RbMg₄Mn₆O₁₅ in No. 229 by r2SCAN+U → unscreened Drude plasma energy 2.41 eV, lowest plasmon energy 1.33 eV, extent of the optically clear region above the plasmon energy 0.00 eV, solar absorptance αs (opaque) 76 %, daylight transmittance of a 10 nm film 90 %, ⟨ε2^inter⟩ (800–2500 nm) 3.6
La2IrAuC in P4/mmm by r2SCAN meta-GGA → unscreened Drude plasma energy 4.54 eV, minimum unscreened plasma energy over polarizations 4.27 eV, lowest plasmon energy 8.25 eV, Q_LSP (−ε′/ε″) at 633 nm 0.31, solar absorptance αs (opaque) 47 %, daylight transmittance of a 10 nm film 38 %
Rh₂CuSi in No. 225 by r2SCAN meta-GGA → unscreened Drude plasma energy 5.49 eV, lowest plasmon energy 20.06 eV, Q_LSP (−ε′/ε″) at 633 nm 0.01, solar absorptance αs (opaque) 42 %, daylight transmittance of a 10 nm film 24 %, ⟨ε2^inter⟩ (800–2500 nm) 22
Pd₇B₃ in No. 186 by r2SCAN meta-GGA → unscreened Drude plasma energy 3.36 eV, minimum unscreened plasma energy over polarizations 2.65 eV, Q_LSP (−ε′/ε″) at 633 nm 0.24, solar absorptance αs (opaque) 39 %, daylight transmittance of a 10 nm film 30 %, ⟨ε2^inter⟩ (800–2500 nm) 52
Co₄ZnAl₅ in No. 123 by r2SCAN meta-GGA → unscreened Drude plasma energy 3.74 eV, minimum unscreened plasma energy over polarizations 2.11 eV, lowest plasmon energy 19.20 eV, solar absorptance αs (opaque) 43 %, daylight transmittance of a 10 nm film 23 %, spectral width of the hyperbolic regime 0.00 eV
Ca₃LaSe₄ in No. 65 by r2SCAN+rVV10 → unscreened Drude plasma energy 3.19 eV, minimum unscreened plasma energy over polarizations 2.98 eV, lowest plasmon energy 1.31 eV, onset of interband transitions 1.52 eV, extent of the optically clear region above the plasmon energy 0.21 eV, solar absorptance αs (opaque) 72 %
Y4ScS5 in I4/mmm by r2SCAN meta-GGA → unscreened Drude plasma energy 6.31 eV, minimum unscreened plasma energy over polarizations 6.12 eV, lowest plasmon energy 3.02 eV, extent of the optically clear region above the plasmon energy 0.00 eV, Q_LSP (−ε′/ε″) at 633 nm 3.5, solar absorptance αs (opaque) 22 %
Mg3PdGa12 in P4/mmm by r2SCAN meta-GGA → unscreened Drude plasma energy 8.03 eV, minimum unscreened plasma energy over polarizations 7.43 eV, lowest plasmon energy 13.71 eV, Q_LSP (−ε′/ε″) at 633 nm 1.8, solar absorptance αs (opaque) 14 %, daylight transmittance of a 10 nm film 12 %
Y2HfTaN4 in P2/m by r2SCAN meta-GGA → unscreened Drude plasma energy 5.71 eV, minimum unscreened plasma energy over polarizations 5.36 eV, lowest plasmon energy 2.83 eV, extent of the optically clear region above the plasmon energy 0.00 eV, Q_LSP (−ε′/ε″) at 633 nm 2.6, solar absorptance αs (opaque) 27 %
Ag6InSb in P4/mmm by r2SCAN meta-GGA → unscreened Drude plasma energy 6.34 eV, minimum unscreened plasma energy over polarizations 5.48 eV, Q_LSP (−ε′/ε″) at 633 nm 0.88, solar absorptance αs (opaque) 25 %, daylight transmittance of a 10 nm film 29 %, spectral width of the hyperbolic regime 0.00 eV
HfPt₂Au in No. 59 by r2SCAN meta-GGA → unscreened Drude plasma energy 5.18 eV, minimum unscreened plasma energy over polarizations 4.09 eV, lowest plasmon energy 12.44 eV, solar absorptance αs (opaque) 46 %, daylight transmittance of a 10 nm film 23 %, spectral width of the hyperbolic regime 0.00 eV
MgAg5 in Amm2 by r2SCAN meta-GGA → unscreened Drude plasma energy 7.81 eV, minimum unscreened plasma energy over polarizations 7.51 eV, lowest plasmon energy 7.26 eV, Q_LSP (−ε′/ε″) at 633 nm 4.2, solar absorptance αs (opaque) 11 %, daylight transmittance of a 10 nm film 43 %
CaLaPdSn2 in C2/m by r2SCAN meta-GGA → unscreened Drude plasma energy 2.72 eV, minimum unscreened plasma energy over polarizations 2.38 eV, lowest plasmon energy 12.29 eV, solar absorptance αs (opaque) 52 %, daylight transmittance of a 10 nm film 27 %, spectral width of the hyperbolic regime 0.00 eV
TaPd₅P in No. 123 by r2SCAN meta-GGA → unscreened Drude plasma energy 2.81 eV, minimum unscreened plasma energy over polarizations 2.74 eV, lowest plasmon energy 21.37 eV, solar absorptance αs (opaque) 44 %, daylight transmittance of a 10 nm film 19 %, spectral width of the hyperbolic regime 0.00 eV
Ta4Pd3Te16 in C2/m by r2SCAN+rVV10 → unscreened Drude plasma energy 1.90 eV, minimum unscreened plasma energy over polarizations 0.84 eV, lowest plasmon energy 18.35 eV, solar absorptance αs (opaque) 51 %, daylight transmittance of a 10 nm film 33 %, spectral width of the hyperbolic regime 0.00 eV
MgZr3Tc2 in P4/mmm by r2SCAN meta-GGA → unscreened Drude plasma energy 3.91 eV, minimum unscreened plasma energy over polarizations 3.76 eV, lowest plasmon energy 12.26 eV, solar absorptance αs (opaque) 45 %, daylight transmittance of a 10 nm film 19 %, spectral width of the hyperbolic regime 0.00 eV